Computed values

crystal, space group, functional, result
ZrCuBe, "P6₃/mmc, #194", r2SCAN, net magnetic moment μ 0.17 μB/atom
Lu₂Al, "Pnma, #62", r2SCAN+rVV10, density 8.77 g cm⁻³; energy above the lowest-energy combination of other phases -27 meV per atom; cohesion energy 4.64 eV atom⁻¹; electronic density of states at the Fermi level N(E_F) 0.65 per eV per atom